| Formula | Space group | Theory | Result |
|---|---|---|---|
| BaCu2GaS4 | I-42m, no. 121 | SevenNet-0 (machine-learned potential) | cell volume V 348.3 Å³; number of formula units Z 2 |
| CaIn2Sn | I4/mmm, no. 139 | r2SCAN | cell volume V 210.0 Å³; number of formula units Z 2; volume per atom 26.25 Å³ |
| BaAgSO | Pmmm, no. 47 | r²SCAN-L | cell volume V 88.39 Å³; number of atoms in the cell 4; volume per atom 22.10 Å³ |
| Li2Ti2Ge2O9 | P-3c1, no. 165 | r2SCAN | cell volume V (Z = 2) 295.8 Å³; volume per atom 9.860 Å³ |